RPBE gives the (1 1 1) surface plane of Al3Si (Pm-3m) (slab: large) an adsorption energy of F by RPBE of -1.285 eV.

r2SCAN+rVV10 predicts that amorphous Ge19Te47S34 (remark: a learned potential made the glass; its conductivities tend to be high) has a Cahill-Pohl minimum thermal conductivity at 300 K of 0.26 W/(m K), a Cahill-Pohl minimum thermal conductivity at high temperature of 0.27 W/(m K), a longitudinal speed of sound of 2.29 km/s and a transverse speed of sound of 1.27 km/s.

HSE06 predicts that Rb2Sc2TiS6 (C2/m) has a computed least direct gap of 2.26 eV and a computed band gap with spin-orbit coupling of 1.93 eV.

HSE06 gives Ca3InSn3 (C2/m) a computed band gap of 0.00 eV.

r2SCAN+U+rVV10 predicts that Ag2FeBr4 (I-42m) has a volume of 29.4 Å³/atom.

r2SCAN+rVV10 gives Sb3Te2S (P-3m1) a shear modulus of 19.6 GPa, a Young's modulus of 48.7 GPa, a Poisson ratio of 0.24, a density of 5.96 g/cm³, a hydrostatic bulk modulus of 25.9 GPa and a universal anisotropy index of 2.6.

PET-OMAD-S (machine-learned potential) gives ordered Ga0.5Al0.5BN2 (Pm) a volume of 8.2 Å³/atom.

HSE06 + SOC gives n-type carriers in In2SeS2 (I41md) a Seebeck coefficient at 900 K (doping 1e+18 per cm³) of -475 μV/K, a Seebeck coefficient at 900 K (doping 1e+19 per cm³) of -281 μV/K and a Seebeck coefficient at 900 K (doping 1e+20 per cm³) of -114 μV/K.

r2SCAN+rVV10 gives C7H12N6 (P-1) a gap slope with pressure of -70.5 meV/GPa, a computed gap slope with log volume of 1.23 eV, a computed least direct gap slope with log volume of 0.97 eV and a hydrostatic bulk modulus of 17.5 GPa.

r2SCAN gives Sr2Ni2Zn15 (R-3m) an interband ε2 (3 eV) of 11 and an interband ε2 (5 eV) of 5.0.

r2SCAN gives ScCu2Zn (Fm-3m) a formation energy of -0.27 eV/atom.

HSE06 predicts that CrTaO4 (P2/m) (temperature: 300) (remark: without scattering by spins) has a lattice thermal conductivity in its best direction at 300 K by the Boltzmann equation in HSE06 of 33.93 W/(m K), a mean lattice thermal conductivity with one isotope of each element at 300 K by the Boltzmann equation in HSE06 of 16.66 W/(m K), a lattice thermal conductivity along a at 300 K by the Boltzmann equation in HSE06 of 8.20 W/(m K), a lattice thermal conductivity along b at 300 K by the Boltzmann equation in HSE06 of 33.93 W/(m K) and a lattice thermal conductivity along c at 300 K by the Boltzmann equation in HSE06 of 7.71 W/(m K).

r2SCAN gives CsTlTiF6 (P312) a hole mass (in the ab plane) of 6.4 m_e and a hole mass (along c) of 30 m_e.

r2SCAN+rVV10 with HSE06 band edges predicts that a native oxygen interstitial in TeOF2 (P21) (growth conditions giving the lowest defect formation energy) (remark: further charges may be stable) has a formation energy with Fermi level at valence band top (charge 0) of 2.56 eV and a formation energy with Fermi level at valence band top (charge -2) of 7.28 eV.

SevenNet-l3i5 (machine-learned potential) predicts that Gd3Pt2AuIn3 (P-62m) has a formation energy of -0.93 eV/atom.

r2SCAN+U predicts that CrP3O9 (C2/c) has an electrons per atom (filled shells, Cr 3d) of 4.0, a band centre from the valence band top (filled shells, Cr 3d) of -2.10 eV, an electrons per atom (filled shells, P 3p) of 1.0, a band centre from the valence band top (filled shells, P 3p) of -6.39 eV, an electrons per atom (filled shells, O 2p) of 4.9 and a band centre from the valence band top (filled shells, O 2p) of -3.76 eV.